DFT results

compound  symmetry  method  result
Ca3PtSb2  Pnma  r2SCAN+rVV10  cell volume V (24 atoms) 655.4 Å³; volume per atom 27.31 Å³
PbO  Aem2  r2SCAN+rVV10  cell volume V (56 atoms) 1070 Å³
FeCoNi3 intermetallic  R3m, No. 160  PBEsol  cell volume V (hexagonal axes) 157.8 Å³; number of atoms in the cell 15
Ga2AlSb3  Imm2  PET-MAD-S 1.6+D3(BJ) (machine-learned potential)  cell volume V 343.7 Å³; number of formula units Z 2
LaTaNi2Si2  P63/mmc  r2SCAN  cell volume V (12 atoms) 202.6 Å³
Ga3AlO6  Cmc21  HSE06  cell volume V 418.7 Å³; number of formula units Z 4
Ni2MoO6  Pbcn  r2SCAN+U  cell volume V (36 atoms) 363.2 Å³
Mn2V3Pt2Ni3 intermetallic  P4/mmm, No. 123  PBEsol  cell volume V (Z = 1) 124.8 Å³; volume per atom 12.48 Å³